Simulation summary

ordered Ga₀.₇₅Al₀.₂₅P₀.₅As₀.₅ in Pmm2 | DFT-PBE | unit cell volume (8 atoms): 177.7 Å³
Hf₃Sn in P6₃/mmc | DFT-PBEsol | unit cell volume (8 atoms): 167.4 Å³